DFT results

With r²SCAN, we obtain for Ta8CuAu3 (space group Pmmm) a magnetic moment of 0.00 μB/formula unit. With r2SCAN+rVV10, we obtain for Ga(CO3)F (space group P6_3/m) a net magnetic moment of 0.00 μB per formula unit. Calculations on VFe2Rh (space group F-43m) with r²SCAN yield a net moment of 4.9 μB/formula unit. Calculations on LaPI (space group P2_1/c) with r2SCAN+rVV10 yield a magnetic moment of 0.00 μB/formula unit. With r2SCAN+rVV10, we obtain for Ba3AsN (space group P6_3/m) a magnetic moment per formula unit of 0.00 μB. Calculations on Ca2FeSbO6 (space group P2_1/m) with GGA-PBE (remark: not the ground state) yield a magnetic moment of 4.70 μB/formula unit. With GGA-PBEsol, we obtain for B2 GdMg a magnetic moment per formula unit of 7.62 μB. Calculations on SrZr2N3 (space group Pnma) with r²SCAN yield a total magnetic moment of 0.00 μB per formula unit. Calculations on CuPt-ordered GaAlAs2 (space group R3m) with HSEsol yield a net moment per formula unit of 0.00 μB. Calculations on BaInAmO4 (space group P2_1/c) with r²SCAN yield a net magnetic moment per formula unit of 6.00 μB. With r²SCAN, we obtain for SnSb3 (space group R-3m) a magnetic moment per formula unit of 0.00 μB. With r²SCAN, we obtain for Ni7Zn3 (space group C2/m) a net moment of 2.45 μB per formula unit. Calculations on orthorhombic LaTiO3 (space group Pnma) with r2SCAN+U yield a total magnetic moment per formula unit of 0.00 μB. With r²SCAN, we obtain for V2Pd9Cu (space group P4/mmm) a magnetic moment of 0.00 μB/formula unit. With r2SCAN+rVV10, we obtain for Ta3WS8 (space group Imm2) a net moment of 0.00 μB/formula unit. Calculations on FrEuZnTe3 (space group Cmcm) with r2SCAN+rVV10 yield a total spin moment of 0.00 μB per formula unit.